Calculated properties

r²SCAN run on Th2Tl (101) in I4/mcm, #140, Th-terminated, with Tl beneath finished: outer atoms move out from slab middle (Th) = -0.28 Å
N12 run on MnRu2Ga in R-3m, #166 finished: volume = 13.0 Å³/atom
r²SCAN run on Ru2PtIn in I4/mmm, #139 finished: formation energy = 0.09 eV/atom
r²SCAN shifted to the HSE06 gap run on TlAcTa2O7 in P4/mmm, #123 finished: refractive index at 589 nm (across c) = 2.08, refractive index at 589 nm (along c) = 2.14
r²SCAN+rVV10 run on K2AgAuTe2 in P-6m2, #187 finished: calculated band gap with spin-orbit coupling = 0.00 eV
r²SCAN+rVV10 run on P4/nmm TaMoN (001) with a Cmcm FeAl6 (100) overlayer finished: work of separation = 1.89 J/m², shortest distance across = 1.96 Å, contact potential = 1.22 eV
HSE06 run on h-BN in P63/mmc, #194, complex of a H interstitial defect and a Mg dopant on a B site finished: binding energy (positive if they attract) (Fermi level at the valence band's top) = 1.35 eV, binding energy (positive if they attract) (Fermi level at mid-gap) = 3.47 eV, binding energy (positive if they attract) (Fermi level at the conduction band's bottom) = -0.32 eV, binding energy (positive if they attract) (between neutral defects) = 5.24 eV
PBEsol run on TiInSn in Cmcm finished: formation energy = -0.22 eV/atom
r²SCAN+rVV10 run on Rb2PtPo2 in Immm, #71 finished: mean Bader basin volume (Rb) = 30.1 Å³, mean Bader basin volume (Pt) = 30.7 Å³, mean Bader basin volume (Po) = 46.1 Å³
r²SCAN run on ZrOsP in P-62m, #189 finished: interband ε2 (3 eV) = 21, interband ε2 (5 eV) = 11
HSE06+SOC run on Cu2ZnSnS4 in I-4 finished: undoped conductivity over relaxation time (a, 900 K) = 0.0019 ×10¹⁸ per Ω m s, undoped conductivity over relaxation time (c, 900 K) = 0.0018 ×10¹⁸ per Ω m s
r²SCAN+rVV10 run on AgGaSnS4 in I-4, #82, 119Sn Mössbauer spectrum finished: isomer shift against CaSnO3 or SnO2 (Sn) = 1.39 mm/s, quadrupole splitting (Sn) = 0.15 mm/s, field gradient Vzz (Sn) = -1.84 ×10²¹ V/m², field gradient's asymmetry (Sn) = 0.00